Simulation summary

r2SCAN predicts that Mn4Ni3As4 (space group P-43m) has a unit cell volume of 168.7 Å³ and a number of formula units Z of 1.
PBEsol predicts that ZnCd4S4Te (space group C2) has a unit cell volume of 504.9 Å³, a number of formula units Z of 2 and a volume per atom of 25.25 Å³.
SevenNet-0 (machine-learned potential) gives ruthenium cobalt silicide (RuCoSi2) (space group P4/mmm) a unit cell volume of 47.34 Å³, a number of formula units Z of 1 and a volume per atom of 11.83 Å³.
PET-OMat-S (machine-learned potential) predicts that intermetallic Pd2Co3Pt2Ni (space group I-4m2) has a unit cell volume (16 atoms) of 213.0 Å³.
r2SCAN gives Cs2LiCu3F12 (space group R-3m) a unit cell volume (hexagonal axes, Z = 3) of 778.1 Å³ and a volume per atom of 14.41 Å³.
HSE06 predicts that intermetallic RhPt5Ag4 (space group P4/mmm) has a unit cell volume of 158.5 Å³ and a number of atoms in the cell of 10.
r²SCAN+rVV10 predicts that Li3Sc4Po8 (space group P-3m1) has a unit cell volume of 429.9 Å³ and a number of formula units Z of 1.
PBE predicts that Cu2NI (space group P-4m2) has a unit cell volume (4 atoms) of 80.37 Å³.